At the r²SCAN+U and HSE06 level, zircon-type uranium(IV) silicate shows a strongest infrared line of 815 cm-1, a strongest infrared line's intensity of 2711 km/mol, a total infrared intensity of 6326 km/mol and a highest polar longitudinal frequency of 1037 cm-1.
According to r²SCAN+rVV10 and r²SCAN, C12H24Br2CaN6O7 (No. 5) has a strongest infrared line of 2648 cm-1, a strongest infrared line's intensity of 3415 km/mol, a total infrared intensity of 25668 km/mol and a highest polar longitudinal frequency of 3683 cm-1.
At the r²SCAN+U and HSE06 level, the copper iron aluminum oxide CuFeAlO4 (No. 4) shows a strongest infrared line of 601 cm-1, a strongest infrared line's intensity of 556 km/mol, a total infrared intensity of 5322 km/mol and a highest polar longitudinal frequency of 791 cm-1.
According to r2SCAN, monoclinic lanthanum oxyorthosilicate has a strongest infrared line of 869 cm-1, a strongest infrared line's intensity of 708 km/mol, a total infrared intensity of 6514 km/mol and a highest polar longitudinal frequency of 987 cm-1.
At the r²SCAN+rVV10 and r²SCAN level, AsOF3 (arsenic oxytrifluoride) (No. 1) shows a strongest infrared line of 841 cm-1, a strongest infrared line's intensity of 341 km/mol, a total infrared intensity of 1419 km/mol and a highest polar longitudinal frequency of 942 cm-1.
According to r²SCAN+rVV10 and r²SCAN, ramanite-(Rb) (RbB5O6(OH)4·2H2O) has a strongest infrared line of 3042 cm-1, a strongest infrared line's intensity of 4636 km/mol, a total infrared intensity of 26065 km/mol and a highest polar longitudinal frequency of 3551 cm-1.
At the r²SCAN+rVV10 and r²SCAN level, MgHgSe2 (Pmn21) shows a strongest infrared line of 277 cm-1, a strongest infrared line's intensity of 234 km/mol, a total infrared intensity of 981 km/mol and a highest polar longitudinal frequency of 315 cm-1.
At the r²SCAN+U and HSE06 level, BiNiTaO6 (P42nm) shows a strongest infrared line of 344 cm-1, a strongest infrared line's intensity of 3097 km/mol, a total infrared intensity of 10160 km/mol and a highest polar longitudinal frequency of 787 cm-1.
According to r2SCAN, AsO7Sc3 (No. 20) has a strongest infrared line of 424 cm-1, a strongest infrared line's intensity of 1070 km/mol, a total infrared intensity of 11339 km/mol and a highest polar longitudinal frequency of 873 cm-1.
At the r²SCAN+U and HSE06 level, CuCr2O6 (P-1) shows a strongest infrared line of 495 cm-1, a strongest infrared line's intensity of 2481 km/mol, a total infrared intensity of 7334 km/mol and a highest polar longitudinal frequency of 1004 cm-1.
At the r²SCAN+rVV10 and r²SCAN level, the copper indium aluminum selenide CuIn4AlSe8 (No. 111) shows a strongest infrared line of 222 cm-1, a strongest infrared line's intensity of 526 km/mol, a total infrared intensity of 2802 km/mol and a highest polar longitudinal frequency of 372 cm-1.
At the r2SCAN level, the magnesium mercury sulfide Mg3HgS4 (No. 31) shows a strongest infrared line of 338 cm-1, a strongest infrared line's intensity of 482 km/mol, a total infrared intensity of 3004 km/mol and a highest polar longitudinal frequency of 413 cm-1.
According to r2SCAN, the strontium palladium oxide Sr4PdO6 (No. 167) has a strongest infrared line of 449 cm-1, a strongest infrared line's intensity of 1886 km/mol, a total infrared intensity of 6375 km/mol and a highest polar longitudinal frequency of 566 cm-1.
According to r2SCAN, ZrTiO4 (zirconium titanate) (No. 18) has a strongest infrared line of 133 cm-1, a strongest infrared line's intensity of 1750 km/mol, a total infrared intensity of 11155 km/mol and a highest polar longitudinal frequency of 806 cm-1.
According to r2SCAN, Al8SbAs7 (F-43m) has a strongest infrared line of 352 cm-1, a strongest infrared line's intensity of 3724 km/mol, a total infrared intensity of 5363 km/mol and a highest polar longitudinal frequency of 389 cm-1.
According to r2SCAN, Ga4HgP4Se (No. 160) has a strongest infrared line of 347 cm-1, a strongest infrared line's intensity of 970 km/mol, a total infrared intensity of 3022 km/mol and a highest polar longitudinal frequency of 386 cm-1.
At the r2SCAN level, the yttrium palladium oxide Y2Pd2O5 (No. 84) shows a strongest infrared line of 456 cm-1, a strongest infrared line's intensity of 1631 km/mol, a total infrared intensity of 5818 km/mol and a highest polar longitudinal frequency of 647 cm-1.
According to r2SCAN, Se3SiY (No. 14) has a strongest infrared line of 424 cm-1, a strongest infrared line's intensity of 211 km/mol, a total infrared intensity of 1463 km/mol and a highest polar longitudinal frequency of 462 cm-1.
According to r²SCAN and PBEsol+U, Bi2BrO4Yb (No. 123) has a strongest infrared line of 277 cm-1, a strongest infrared line's intensity of 4055 km/mol, a total infrared intensity of 6495 km/mol and a highest polar longitudinal frequency of 529 cm-1.
At the r²SCAN+rVV10 and r²SCAN level, the gallium aluminum antimonide GaAlSb2 (No. 115) shows a strongest infrared line of 314 cm-1, a strongest infrared line's intensity of 281 km/mol, a total infrared intensity of 608 km/mol and a highest polar longitudinal frequency of 340 cm-1.
At the r2SCAN level, Al4B6O15 (No. 146) shows a strongest infrared line of 1235 cm-1, a strongest infrared line's intensity of 3492 km/mol, a total infrared intensity of 22579 km/mol and a highest polar longitudinal frequency of 1499 cm-1.
According to r²SCAN+U and HSE06, ScCrO3 (Pnma) has a strongest infrared line of 466 cm-1, a strongest infrared line's intensity of 713 km/mol, a total infrared intensity of 4951 km/mol and a highest polar longitudinal frequency of 798 cm-1.
At the r²SCAN+U and HSE06 level, C2FeO6Sr (No. 2) shows a strongest infrared line of 1431 cm-1, a strongest infrared line's intensity of 3106 km/mol, a total infrared intensity of 7688 km/mol and a highest polar longitudinal frequency of 1581 cm-1.
According to r²SCAN+rVV10 and r²SCAN, AlGaSeTe3Zn (No. 1) has a strongest infrared line of 303 cm-1, a strongest infrared line's intensity of 278 km/mol, a total infrared intensity of 1534 km/mol and a highest polar longitudinal frequency of 356 cm-1.